Crystal, Space group, Case, Method, Result
Zn2Ni12CuAg, "Cmmm, no. 65", "(001) biaxial strain, ε = -1.5%", PBEsol+DMFT, electronic specific heat coefficient 170.2 mJ/(mol K²)
Sr2Ag17, "R-3m, no. 166", -, DFT (r2SCAN), E above hull 6 meV/atom; cohesive energy 2.86 eV atom⁻¹; DOS at E_F 0.25 per eV per atom; unrenormalised electronic heat capacity coefficient 11.2 mJ/(mol K²); ρ_calc 8.77 g/cm^3
PtSeS, C2/m, -, r2SCAN+rVV10, phonon contribution to the entropy (T = 50 K) 8.4 J/(mol K); phonon contribution to the entropy (T = 100 K) 26.7 J/(mol K); phonon contribution to the entropy (T = 200 K) 61.8 J/(mol K); phonon contribution to the entropy (T = 298 K) 87.6 J/(mol K); phonon contribution to the entropy (T = 600 K) 137.4 J/(mol K); phonon contribution to the entropy (T = 1000 K) 174.9 J/(mol K)
Co5IrNi3, "P31m, no. 157", -, PBEsol+DMFT, electronic specific heat coefficient 119.25 mJ/(mol K²)
CdRh2In, Fm-3m, -, PBEsol+DMFT, electronic specific heat coefficient 4.304 mJ/(mol K²)
Ca2Au5Ga2, P4/mmm, -, DFT (r2SCAN), E above hull 60 meV/atom; cohesive energy 3.58 eV atom⁻¹; DOS at E_F 0.32 per eV per atom; unrenormalised electronic heat capacity coefficient 6.75 mJ/(mol K²); ρ_calc 11.08 g/cm^3; formation energy per atom including spin-orbit coupling -0.589 eV atom⁻¹
K3SrF5, "P2_1/m, no. 11", -, "PET-MAD, harmonic, at constant volume, on a structure that the potential relaxed and DFT didn't", "constant-volume heat capacity C_V at 298 K (MLIP, harmonic approximation) 208.8 J/(mol K)"
Cu2HgSnSe3S, "Cm, no. 8", -, DFT (r2SCAN), phonon contribution to the entropy (T = 50 K) 59.2 J/(mol K); phonon contribution to the entropy (T = 100 K) 136.0 J/(mol K); phonon contribution to the entropy (T = 200 K) 249.6 J/(mol K); phonon contribution to the entropy (T = 298 K) 323.2 J/(mol K); phonon contribution to the entropy (T = 600 K) 459.2 J/(mol K); phonon contribution to the entropy (T = 1000 K) 560.8 J/(mol K)
Ni6Ge5, "C2/m, no. 12", -, DFT (r2SCAN), E above hull 69 meV/atom; cohesive energy 4.50 eV atom⁻¹; DOS at E_F 0.29 per eV per atom; unrenormalised electronic heat capacity coefficient 7.6 mJ/(mol K²); ρ_calc 8.55 g/cm^3
Ba2Pd4AgIn3, "P-4m2, no. 115", -, DFT (r2SCAN), E above hull 49 meV/atom; cohesive energy 3.65 eV atom⁻¹; DOS at E_F 0.48 per eV per atom; unrenormalised electronic heat capacity coefficient 11.3 mJ/(mol K²); ρ_calc 7.86 g/cm^3
Ag2Au3Ge, "Cmmm, no. 65", -, DFT (r2SCAN), E above hull 107 meV/atom; cohesive energy 3.27 eV atom⁻¹; DOS at E_F 0.30 per eV per atom; unrenormalised electronic heat capacity coefficient 4.32 mJ/(mol K²); ρ_calc 13.77 g/cm^3; formation energy per atom including spin-orbit coupling 0.054 eV atom⁻¹
HgCdSe2, "P-4m2, no. 115", -, r2SCAN+rVV10, C_V at 50 K 49.2 J/(mol K); C_V at 100 K 77.6 J/(mol K); C_V at 200 K 93.2 J/(mol K); C_V at 298 K 96.8 J/(mol K); C_V at 600 K 98.8 J/(mol K); C_V at 1000 K 99.6 J/(mol K)
Rh4Zn3Sn, P4/mmm, -, "a learned potential, harmonic, at constant volume, without any electrons' part, on a structure that the potential relaxed and DFT didn't", "constant-volume heat capacity C_V at 298 K (MLIP, harmonic approximation) 188.0 J/(mol K)"
Ca3CrN3, "P6_3/m, no. 176", -, DFT (r2SCAN), E above hull 31 meV/atom; cohesive energy 4.50 eV atom⁻¹; DOS at E_F 0.28 per eV per atom; unrenormalised electronic heat capacity coefficient 4.55 mJ/(mol K²); ρ_calc 3.12 g/cm^3
GaAl2Sb3, "Cc, no. 9", -, "r2SCAN+rVV10, harmonic, at constant volume", "constant-volume heat capacity at 298 K (r2SCAN, harmonic approximation) 138.0 J/(mol K)"
La8Ag, I4/mmm, -, DFT (r2SCAN), E above hull 76 meV/atom; cohesive energy 3.80 eV atom⁻¹; DOS at E_F 1.37 per eV per atom; unrenormalised electronic heat capacity coefficient 28.98 mJ/(mol K²); ρ_calc 6.62 g/cm^3
W2MoCrC4, "P-62m, no. 189", -, PBEsol+DMFT, electronic specific heat coefficient 4.304 mJ/(mol K²)
Cu2MoO5, C2/m, -, "harmonic phonons (r2SCAN+U, with PBEsol+U's Born charges)", high-to-low edge ratio of the lowest vibrational band gap in r2SCAN with a Hubbard U correction (1 if no gap exists) 1.11; zero-point energy (r2SCAN+U) 66.5 meV/atom; r2SCAN+U vibrational entropy S_vib at 298 K 178.4 J/(mol K); phonon heat capacity at 298 K in the harmonic approximation (r2SCAN+U) 152.0 J/(mol K)
SrAc2MoO6, "P2_1/c, no. 14", element: Sr, "harmonic phonons (r2SCAN+U, with PBEsol+U's Born charges)", high-to-low edge ratio of the lowest vibrational band gap in r2SCAN with a Hubbard U correction (1 if no gap exists) 1.04; zero-point energy (r2SCAN+U) 50.7 meV/atom; r2SCAN+U vibrational entropy S_vib at 298 K 261 J/(mol K); phonon heat capacity at 298 K in the harmonic approximation (r2SCAN+U) 210 J/(mol K); r2SCAN+U strontium phonon band center 167 cm⁻¹; mean force constant of the strontium sublattice at the r²SCAN+U level 167 N/m
MnAl12, "Im-3, no. 204", uniaxial strain ε = -0.75% along [111], PBEsol+DMFT, electronic specific heat coefficient 7.51 mJ/(mol K²)
WVSi2, "P-6m2, no. 187", -, PBEsol+DMFT, electronic specific heat coefficient 6.524 mJ/(mol K²)
Sr2PdAu2, "C2/m, no. 12", -, DFT (r2SCAN), E above hull 18 meV/atom; cohesive energy 3.66 eV atom⁻¹; DOS at E_F 0.34 per eV per atom; unrenormalised electronic heat capacity coefficient 4.00 mJ/(mol K²); ρ_calc 8.43 g/cm^3; formation energy per atom including spin-orbit coupling -0.745 eV atom⁻¹
IrCo2Ni2, "P4/n, no. 85", -, PBEsol+DMFT, electronic specific heat coefficient 39.945 mJ/(mol K²)
MgNi3Sn3, "R-3, no. 148", -, DFT (r2SCAN), E above hull 78 meV/atom; cohesive energy 3.80 eV atom⁻¹; DOS at E_F 0.32 per eV per atom; unrenormalised electronic heat capacity coefficient 5.32 mJ/(mol K²); ρ_calc 7.36 g/cm^3; formation energy per atom including spin-orbit coupling -0.157 eV atom⁻¹